compound	space group	system	functional	remark	result	experiment
Sc2TeO6	P312	-	HSE	-	net spin moment 0.00 μ_B/atom	-
Sr$_{2}$PdHgO$_{4}$	P4/mmm	-	SevenNet-0 (machine-learned potential)	-	lowest zone-center optical phonon frequency (negative if imaginary) -94.50 cm⁻¹	-
β-BaV$_{2}$(P$_{2}$O$_{7}$)$_{2}$	-	-	r2SCAN+U	-	formation energy -2.71 eV per atom	-
Hf3Zr2Sb3	P63/mcm	-	r2SCAN+rVV10	-	net spin moment 0.00 μ_B/atom	-
SnI$_{2}$ (tin diiodide)	Pmma	-	optB86b-vdW	-	volume per atom 41.0 Å^3/atom	-
MgCl$_{2}$·6H$_{2}$O	C2/m	-	r2SCAN+D3	-	formation energy -1.27 eV per atom	formation enthalpy = -2499 kJ/mol for MgCl2(H2O)6 (bischofite, 298 K)
ScAl$_{2}$N$_{3}$	I$\bar{4}$m2	-	r²SCAN	doubtful: it includes the strain energy of another functional's geometry	formation energy -1.64 eV per atom	-
ThAg$_{2}$As$_{2}$	R$\bar{3}$m	-	HSE	-	ε$_{inf}$ 16.05; lowest zone-center optical phonon frequency 72 cm⁻¹; highest Γ-point phonon frequency including LO–TO splitting 209 cm⁻¹	-
CsCl·2H2O	P4mm	-	r2SCAN+rVV10	-	volume per atom 14.9 Å^3/atom	-
K$_{2}$Zn(CO$_{3}$)$_{2}$	R$\bar{3}$m	-	r²SCAN	-	D$_{calc}$ 3.31 g/cm³; energy above the convex hull of competing phases 11 meV per atom; cohesive energy 4.97 eV per atom	-
zinc-blende BP	F-43m	+2.4% uniaxial strain along [001]	PBE+D3(BJ)	-	orientationally averaged effective hole mass (harmonic average) 0.279 m₀; ΔE vs. the undeformed cell 6.602 meV per atom; uniaxial stress (+ tensile, − compressive) 7.803 GPa	-
Ga$_{2}$PAs	P$\bar{4}$m2	lattice parameters set to In$_{2}$PAs values	GGA-PBE	-	lowest zone-center optical phonon frequency (negative if imaginary) 90.22 cm⁻¹	-
MnPt(CN)$_{2}$	Cmcm	-	r²SCAN	-	net spin moment 0.00 μ_B/atom	-
KBCl$_{4}$ (potassium tetrachloroborate)	Cc	-	GGA-PBE	-	net spin moment 0.00 μ_B/atom	-
La$_{6}$YTh	Fm$\bar{3}$m	-	PBEsol with the coupling to phonons	-	electronic specific heat coefficient γ 100.75 mJ/(mol K²)	-
RhTaO$_{4}$	I4$_{1}$md	-	r²SCAN	-	D$_{calc}$ 8.58 g/cm³; cohesive energy 6.28 eV per atom	-